Compound  Symmetry  Case  Method  Result
MgZnS2  P-4m2  interstitial K  the study of a defect (r2SCAN, against HSE06's band edges)  defect's formation energy in mid-gap, under the growth that favours it 2.94 eV; interstitial's formation energy in mid-gap, from its element 1.70 eV
Hg2Cd2ZnSe5  I-4m2  interstitial H  the study of a defect (r2SCAN+rVV10, against HSE06's band edges)  defect's formation energy in mid-gap, under the growth that favours it 0.98 eV
tetragonal ZnCdSi₂P₄  #82  Mg at an interstitial site  the study of a defect (r2SCAN, against HSE06's band edges)  defect's formation energy in mid-gap, under the growth that favours it 2.24 eV; interstitial's formation energy in mid-gap, from its element 1.25 eV
luzonite-type GaIn₃As₄  #215  Ni at an interstitial site  the study of a defect (r2SCAN+rVV10, against HSE06's band edges)  defect's formation energy in mid-gap, under the growth that favours it 1.63 eV; interstitial's formation energy in mid-gap, from its element 1.32 eV
alumotantite (TaAlO₄)  -  F at an interstitial site  the study of a defect (r2SCAN, against HSE06's band edges)  defect's formation energy in mid-gap, under the growth that favours it 4.13 eV; interstitial's formation energy in mid-gap, from its element 1.23 eV
olivine-type Al₂BeO₄  -  Cl at an interstitial site  the study of a defect (r2SCAN+rVV10, against HSE06's band edges)  defect's formation energy in mid-gap, under the growth that favours it 9.97 eV; mid-gap cost of interstitial Cl from its element 8.77 eV
orthorhombic Ge₄TeSe₃  #31  Na on the Ge site  the study of a defect (r2SCAN+rVV10, against HSE06's band edges)  defect's formation energy in mid-gap, under the growth that favours it -0.36 eV; defect's formation energy in mid-gap on its cheapest site, under the growth that favours it -0.41 eV